Calculated properties

tetragonal Al3 As2 Cu1 Se2 (space group P4̄m2, #115), N atom occupying a Se lattice site (N(Se)) / hybrid DFT (HSE06) (remark: further charges may be stable) / transition level ε(1-/0) measured from the VBM 0.46 eV / transition level ε(1-/0) measured down from the CBM 1.57 eV